Computed values

Compound; Space group; Theory; Result
Ba7BiCu4Ir4O24; Pc; r2SCAN+U; "unit cell volume (Z = 2) 1067 Å³; volume per atom 13.34 Å³"
lutetium disilicate; C2/m; DFT (r2SCAN); unit cell volume (Z = 2) 275.9 Å³
Heusler Rh2MnGe; Fm-3m; r2SCAN+rVV10; "unit cell volume 217.8 Å³; number of atoms in the cell 16; volume per atom 13.61 Å³"
TiTa2Mo5; I4/mmm; DFT (r2SCAN); unit cell volume (Z = 2) 258.2 Å³
Na8Ba2Bi3Sb; Pm; PET-MAD-S 1.6 (machine-learned potential); "unit cell volume 454.4 Å³; number of formula units Z 1; volume per atom 32.46 Å³"
LiScAuAl; F-43m; DFT (r2SCAN); "unit cell volume 262.5 Å³; number of formula units Z 4"
La4Se3; R-3m; DFT (PBEsol); "unit cell volume (hexagonal axes) 629.4 Å³; number of atoms in the cell 21"
NiPdAl2Pb2; P-4m2; PET-OMat-S (machine-learned potential); unit cell volume (6 atoms) 121.9 Å³
PdAuPbP2; Cmcm; DFT (r2SCAN); "unit cell volume 410.2 Å³; number of atoms in the cell 20"
KCaCrO4; P21/m; r2SCAN+U; "unit cell volume 225.0 Å³; number of formula units Z 2"
CoAuSi2; Pmn21; PW91; unit cell volume (Z = 2) 116.3 Å³
PbO; Fm-3m; AM05; "unit cell volume 142.5 Å³; number of atoms in the cell 8"
RbNaCdSe2; P3m1; DFT (r2SCAN); "unit cell volume 150.1 Å³; number of formula units Z 1"
LaLuAl2O6; R32; DFT (PBEsol); "unit cell volume (hexagonal axes, 30 atoms) 313.9 Å³; volume per atom 10.46 Å³"
Pb3SnSeTe3; P4/mmm; SCAN; "unit cell volume (8 atoms) 259.0 Å³; volume per atom 32.37 Å³"
Sr2N2H; C2/c; PET-OMat-S (machine-learned potential); "unit cell volume 365.8 Å³; number of atoms in the cell 20"
Ga7As3Sb4; R3; PET-MAD-S 1.6 (machine-learned potential); "unit cell volume (hexagonal axes) 1098 Å³; number of atoms in the cell 42"
ordered Mg0.5Zn0.5S; I-42d; DFT (r2SCAN); "unit cell volume 337.6 Å³; number of atoms in the cell 16"
ThNi2Si; Cmcm; DFT (r2SCAN); "unit cell volume 265.0 Å³; number of formula units Z 4"
TlScF4; C2/c; r2SCAN+rVV10; "unit cell volume (24 atoms) 378.2 Å³; volume per atom 15.76 Å³"
cubic calcium zirconium trioxide; Pm-3m; optB88-vdW; "unit cell volume (Z = 1) 70.75 Å³; volume per atom 14.15 Å³"
Y3AuIn3Ge2; P-62m; DFT (r2SCAN); "unit cell volume 205.6 Å³; number of atoms in the cell 9"
Hg3Zn3S4Te2; Cm; PET-OMat-S (machine-learned potential); unit cell volume (24 atoms) 637.1 Å³
Zr4AsN4Br2; R-3m; r2SCAN+D4; "unit cell volume (hexagonal axes) 572.2 Å³; number of formula units Z 3"